| Compound | Symmetry | Functional | Result | experimental value |
|---|---|---|---|---|
| Th3BC | #12 | r²SCAN | crystal density 10.71 g/cm3; formation energy with respect to competing phases 23 meV atom⁻¹; crystal binding energy relative to isolated atoms 6.65 eV/atom; Fermi-level density of states 0.82 per eV per atom | - |
| HfBeB | P63/mmc | r²SCAN | crystal density 9.78 g/cm3; crystal binding energy relative to isolated atoms 6.10 eV/atom; Fermi-level density of states 0.32 per eV per atom | - |
| NiFeTi2Sb2 | #160 | r²SCAN | crystal density 7.40 g/cm3; crystal binding energy relative to isolated atoms 4.54 eV/atom | - |
| Sn2Nb | #180 | r²SCAN | crystal density 8.83 g/cm3; formation energy with respect to competing phases 34 meV atom⁻¹; crystal binding energy relative to isolated atoms 4.40 eV/atom; Fermi-level density of states 0.68 per eV per atom | Sn2Nb (Fddd): density = 8.08 g/cm³ |